## YAgMgF6 (space group P4_2nm, #102)
DFT-r2SCAN results
remark: signs depend on the cell's orientation
linear electrooptic coefficient r51 (electronic only): -0.01 pm/V
linear electrooptic coefficient r33 (electronic only): 0.15 pm/V
linear electrooptic coefficient r13 (electronic only): -0.01 pm/V

## SrNbAsO6 (space group P312, #149)
DFT-r2SCAN results
remark: signs depend on the cell's orientation
linear electrooptic coefficient r22 (electronic only): -0.82 pm/V
linear electrooptic coefficient r41 (electronic only): 0.00 pm/V

## ordered ZnSe0.2S0.8 (space group P3m1, #156)
DFT-r2SCAN results
remark: signs depend on the cell's orientation
linear electrooptic coefficient r33 (electronic only): 1.68 pm/V
linear electrooptic coefficient r13 (electronic only): -0.65 pm/V
linear electrooptic coefficient r51 (electronic only): -0.64 pm/V
linear electrooptic coefficient r22 (electronic only): 0.07 pm/V

## K2ZnSi2O6 (space group C222_1, #20)
DFT-r2SCAN results
remark: signs depend on the cell's orientation
linear electrooptic coefficient r63 (electronic only): 0.03 pm/V
linear electrooptic coefficient r41 (electronic only): 0.03 pm/V
linear electrooptic coefficient r52 (electronic only): 0.03 pm/V

## MgBeSe2 (space group Cm, #8)
DFT-r2SCAN results
remark: signs depend on the cell's orientation
linear electrooptic coefficient r42 (electronic only): 0.29 pm/V
linear electrooptic coefficient r23 (electronic only): 0.29 pm/V
linear electrooptic coefficient r11 (electronic only): -0.55 pm/V
linear electrooptic coefficient r62 (electronic only): 0.20 pm/V
linear electrooptic coefficient r33 (electronic only): -0.35 pm/V
linear electrooptic coefficient r13 (electronic only): -0.32 pm/V

## SrAl2(PO4)2F2 (space group P212121)
DFT-r2SCAN results
remark: signs depend on the cell's orientation
linear electrooptic coefficient r63 (electronic only): 0.03 pm/V
linear electrooptic coefficient r41 (electronic only): 0.03 pm/V
linear electrooptic coefficient r52 (electronic only): 0.03 pm/V

## Bi3InSe6 (space group R3m, #160)
r2SCAN and r2SCAN+rVV10 results
remark: signs depend on the cell's orientation
linear electrooptic coefficient r33 (electronic only): -0.62 pm/V
linear electrooptic coefficient r22 (electronic only): 0.11 pm/V
linear electrooptic coefficient r51 (electronic only): -0.26 pm/V
linear electrooptic coefficient r13 (electronic only): -0.17 pm/V

## BeCN2 (space group Cm, #8)
r2SCAN and r2SCAN+rVV10 results
remark: signs depend on the cell's orientation
linear electrooptic coefficient r42 (electronic only): -2.86 pm/V
linear electrooptic coefficient r23 (electronic only): -2.59 pm/V
linear electrooptic coefficient r33 (electronic only): 1.96 pm/V
linear electrooptic coefficient r11 (electronic only): -1.65 pm/V
linear electrooptic coefficient r62 (electronic only): 1.10 pm/V
linear electrooptic coefficient r21 (electronic only): 0.88 pm/V